compound, space group, system, method, result
C8H12CuN4O6V2, P21/c, -, HSE06, largest unsigned sphere-projected magnetic moment among copper sites 0.73 Bohr magnetons
In3AsS3, Cm, -, r²SCAN+rVV10, energy above the ground-state hull 73 meV atom⁻¹; cohesive energy (E_coh) 3.47 eV/atom; volumetric mass density 4.47 g/cc
TaIr2Zn, Pmmm, -, r²SCAN, interband ε_2 at 0.5 eV 18; interband ε_2 at 0.75 eV 7.5; interband ε_2 at 1 eV 12; interband ε_2 at 1.25 eV 15; interband ε_2 at 1.5 eV 18; interband ε_2 at 2 eV 21
Sc3Ru2RhSn3, P-62m, -, r²SCAN, DOS(E_F) (with SOC) 0.76 per eV per atom
Ca5Bi2Te2S6, P-3m1, -, HSE06, "calculated smallest direct band-gap energy E_g,dir 2.05 eV"
RbAlCrF6, Imma, -, r²SCAN+U, average Bader charge of Rb 0.94 e; average Bader charge of Al 2.64 e; average Bader charge of Cr 1.62 e; average Bader charge of F -0.87 e
BaZrN2, I-42d, -, PBEsol, min. optical phonon freq. at Γ (imag. as negative) 101.2 cm-1; average ε_∞ 6.995; long-wavelength index of refraction (isotropic average) 2.645; birefringence Δn (n_e − n_o) -0.151
orthorhombic inverse perovskite Ca3SiO, Pnma, -, r²SCAN, magnetic moment 0.00 Bohr magnetons per atom
Ca3Mn2Cu2Sb4, P-3m1, -, r²SCAN, B/G 1.57; longitudinal wave velocity 4.35 km/s; transverse acoustic velocity 2.56 km/s; average speed of sound 2.83 km/s; Debye temp. 290 K; minimum phonon thermal conductivity 0.62 W/mK
SrCa2O3, P-3m1, electrons, HSE06 with spin–orbit coupling, largest ratio of power factor to scattering time at 300 K 11 ×10¹⁰ W/(m K² s); largest ratio of power factor to scattering time at 600 K 30 ×10¹⁰ W/(m K² s); largest ratio of power factor to scattering time at 900 K 53 ×10¹⁰ W/(m K² s)
PuC10O2N2H10Cl4, P-1, -, r²SCAN+rVV10, magnetic moment 0.07 Bohr magnetons per atom
CsLiPbS2, C2/m, -, r²SCAN+rVV10, ΔH_f -1.12 eV/atom
Fe2PaHfO8, I-4m2, -, r²SCAN+U, DOS(E_F) (with SOC) 0.30 per eV per atom
Ruddlesden-Popper Ba2ZrO4, I4/mmm, "Ba and Zr on each other's sites, charge: 0", r²SCAN, close anti-site pair energy 5.22 eV
Ni5O8, R-3m, -, r²SCAN+U, site magnetic moment (max.) 1.67 Bohr magnetons; μ_0M_s 0.00 T; energetic preference for ferromagnetism over the lowest-lying alternative ordering -106 meV per magnetic atom
Mn2PdAl, I4/mmm, -, r²SCAN, volumetric mass density 6.78 g/cc; energy above the lowest-energy combination of other phases 111 meV atom⁻¹; cohesive energy (E_coh) 3.89 eV/atom; density of states at the Fermi energy 0.42 per eV per atom